At the DFT-HSE06 level, CaZrGeO5 in P-1 shows a calculated band gap of 5.70 eV.
According to DFT-r2SCAN, arsenic in C2/m has a calculated band gap of 0.00 eV. Experimentally, As (grey amorphous) has a band gap of 1.2 eV (300 K).
According to MS-B86bl, SrCa2LaRh in P4/mmm (same cell size and shape as SrCa2LaNi) has a calculated band gap of 0.00 eV.
According to HSE06 with spin-orbit coupling, Ca6Bi2S3 in C2/m has a calculated band gap of 0.00 eV.